DFT results

[LDA] P4 Sn3 (#215): hole mass (harmonic mean over directions) = 0.361 m_e, median energy of the optical transitions = 2.955 eV
[r2SCAN+rVV10] film of VB2 (10-12) on GaSb (110) (remark: this method failed a lab check: work of separation): work of separation = 2.20 J/m²
[r2SCAN+rVV10] C4H11NO6P2 (#2): electrons per atom (filled shells, C 2p) = 3.0, band centre from the valence band top (filled shells, C 2p) = -3.85 eV, electrons per atom (filled shells, H 1s) = 0.6, band centre from the valence band top (filled shells, H 1s) = -5.30 eV, electrons per atom (filled shells, P 3p) = 1.3, band centre from the valence band top (filled shells, P 3p) = -5.26 eV
[PET-OMat-S (machine-learned potential)] Cu1 Fe2 Zr3 (#65): volume = 16.4 Å³ per atom
[r2SCAN+rVV10] Ag1 Te2 Tm1 (#164): elastic constant (C11) = 89.7 GPa, elastic constant (C12) = 40.1 GPa, elastic constant (C13) = 40.3 GPa, elastic constant (C33) = 90.6 GPa, elastic constant (C44) = 19.9 GPa, elastic constant (C14) = 5.5 GPa
[r2SCAN] layered antiperovskite Li7O2Br3, at 300 K: cubic forces at classical thermal displacements percent of harmonic = 18, four phonon percent of heat carrying phonons scattering = 17, tunnelling percent of conductivity = 19
[r2SCAN+U+rVV10 shifted to the HSE06 gap] CrICl2 (C2/m): refractive index at 589 nm (at 30° from c) = 2.13, refractive index at 589 nm (at 43° from a) = 2.42, refractive index at 589 nm (along b) = 2.48
[r2SCAN+rVV10] amorphous ZrO2–HfO2–GeO2 (41 mol% ZrO2, 37 mol% HfO2, 22 mol% GeO2) (remark: a learned potential made the glass): Cahill-Pohl minimum thermal conductivity at 300 K = 0.97 W/(m K), Cahill-Pohl minimum thermal conductivity at high temperature = 1.1 W/(m K), longitudinal speed of sound = 5.11 km/s, transverse speed of sound = 2.73 km/s
[r2SCAN+rVV10] Fm-3m Al(110) on Pnma GeSe(001), fit 3: shortest distance across = 2.51 Å, interface dipole = -0.460 eV
[r2SCAN] Al2 N3 Sc1 (#156), neutral vacant Al site (Vac(Al)) (site 2 of 4), 48-atom cell: mean outward shift of the defect site's first shell of neighbours = 0.247 Å, largest shift of a host atom = 0.261 Å
[r2SCAN] In3 Sc2 Zn3 (#187): electrons per atom (filled shells, In 5p) = 2.7, band centre from the Fermi level (filled shells, In 5p) = -3.35 eV
[r2SCAN] Au2 Ge2 Sr1 (#139), (101) surface plane, terminated by Au over Ge and, on the other side, terminated by Sr over Au: mean surface energy = 0.82 J/m², mean tensile surface stress averaged over directions = 1.4 N/m
[r2SCAN+rVV10] film of HoAs (100) on AlB2-type YSi2 (10-10): work of separation = 1.03 J/m², shortest distance across = 2.80 Å, contact potential = -0.59 eV
[r2SCAN] Y3Ni8Al (R3m): interband ε2 (3 eV) = 13, interband ε2 (5 eV) = 8.1
[PBEsol] Al2 In1 N4 Y1 (#82), +3% biaxial strain in the (001) plane: volume = 13.2 Å³ per atom
[r2SCAN] B1 In2 Ir2 (#71): volume = 15.9 Å³ per atom
[r2SCAN] amorphous Cu58.6Zr41.4 (at.%) (remark: a learned potential made the glass): harmonic heat capacity (500 K) = 0.327 J/(g K), harmonic heat capacity (600 K) = 0.329 J/(g K)
[TPSS] Rb3TaSe2Po2 (Fmm2), (110) surface, 21.2 Å film (remark: doubtful: it includes the strain energy of another functional's geometry): surface energy = 0.12 J/m²
[r2SCAN+rVV10] F16 Ge7 (#9): electron mass within layers = 2.0 m_e, electron density of states mass = 4.4 m_e, effective density of conduction states at 300 K = 2.3e+20 per cm³, distance to the next conduction band = 0.04 eV, hole mass = 8.4 m_e, hole mass within layers = 6.3 m_e
[r2SCAN] Li4 Sb2 Sn1 (#166): hole mass (in the ab plane) = 0.36 m_e, hole mass (along c) = 0.64 m_e
[r2SCAN+rVV10] NaCl-type yttrium antimonide: colour CIELAB (L*) = 69, colour CIELAB (a*) = 0.00, colour CIELAB (b*) = 1, colour CIELAB (C*) = 1
[r2SCAN] Hf1 Pt2 S4 Se2 (#164): hole mass (harmonic mean over directions) = 1.195 m_e
[r2SCAN] Ag1 F6 Li1 Tc1 (#163): mean Bader basin volume (Li) = 3.0 Å³, mean Bader basin volume (Ag) = 20.1 Å³, mean Bader basin volume (Tc) = 10.6 Å³, mean Bader basin volume (F) = 14.9 Å³
[r2SCAN+rVV10] C18H18N6O12 (#2): electrons per atom (filled shells, N 2p) = 2.4, band centre from the valence band top (filled shells, N 2p) = -7.14 eV
[r2SCAN] Mo1 W5 (#123), on the lattice of Nb5Mo: resistivity from phonons at 300 K (in the basal plane) = 8.974 μΩ cm, resistivity from phonons at 300 K (along c) = 9.454 μΩ cm, electron-phonon coupling constant λ = 0.337, electrons' mean free path at 300 K = 12.10 nm
[r2SCAN+rVV10] film of Si (110) on AlInP2 (100) [zincblende (110)], lattice match 3: work of separation = 2.52 J/m², shortest distance across = 2.29 Å, interface dipole = 0.322 eV
[r2SCAN + spin-orbit coupling] Ba1 Mg1 O8 Se2 (#148), hole-type charge carriers (remark: The holes are so heavy that they may hop rather than move in bands, which the calculation assumes): highest power factor over relaxation time (300 K) = 13 ×10¹⁰ W/(m K² s), highest power factor over relaxation time (600 K) = 18 ×10¹⁰ W/(m K² s), highest power factor over relaxation time (900 K) = 18 ×10¹⁰ W/(m K² s)
[r2SCAN] Al1 La3 Zn2 (#123): log moment slope with log volume = 5.53, hydrostatic bulk modulus = 48.1 GPa
[r2SCAN] In1 Lu1 Sc1 (#194): field gradient Vzz (Lu) = -6.82 ×10²¹ V/m², field gradient's asymmetry (Lu) = 0.00, quadrupole coupling size (Lu) = 576 MHz, highest NQR line (Lu) = 123 MHz, field gradient Vzz (Sc) = 1.92 ×10²¹ V/m², field gradient's asymmetry (Sc) = 0.00
[r2SCAN+rVV10] Cs2 Li1 P1 S4 (#70): energy above hull = 29 meV/atom, cohesive energy = 3.57 eV/atom, density = 3.07 g/cm³
[PBEsol] Br1 Cs5 H4 (#12) (remark: without LO-TO splitting): top optical phonon = 626 cm⁻¹
[r2SCAN+rVV10] Bi2 F4 O1 (#15), (100) surface plane (remark: about 0.9 eV less on a face of like energy): surface semilocal electron affinity = 3.08 eV, surface semilocal ionisation energy = 7.93 eV